| formula | space group | system | functional | work function [eV] |
|---|---|---|---|---|
| Ag₃Sn₄ (001) | C2/m | film thickness 16.6 Å | HLE17 | 4.72 |
| PdAu4Ag3 | - | (100) film, about 10 Å thick ({110} on the underlying tetragonal axes), with Cu for the outermost Ag | optB88-vdW | 5.27 |